Simulation summary

At the r²SCAN level, Ag1 F4 Li1 (#15) shows a theoretical smallest direct band-gap energy Eg,dir of 1.86 eV.
According to HSE, KNa2CuF8 (P-1) has a theoretical smallest direct band-gap energy Eg,dir of 1.99 eV.
At the HSE level, Ge1 H3 K1 (#62) shows a theoretical smallest direct band-gap energy Eg,dir of 3.36 eV.
According to GW (G₀W₀@r²SCAN), Mg2 O3 V1 (#164) has a theoretical smallest direct band-gap energy Eg,dir of 3.18 eV, a theoretical SOC-corrected band gap of 2.92 eV, a quasiparticle renormalization factor Z at the VBM of 0.71 and a quasiparticle weight at the conduction band minimum of 0.82.